Task: estimate the PET-OMat-S (machine-learned potential) result for CoPd3Ge2Si2 in P4mm.
Answer: cell volume (8 atoms) 115.6 Å³

Task: estimate the r2SCAN result for ZrW₂Si₆ in C222.
Answer: cell volume (Z = 2) 257.3 Å³

Q: What does r2SCAN give for MgAu2In in Pm?
A: The cell volume (Z = 1) is 78.56 Å³.

Q: What does HSE06 give for SrCoIn₂ in Cmcm?
A: The cell volume (Z = 4) is 374.2 Å³.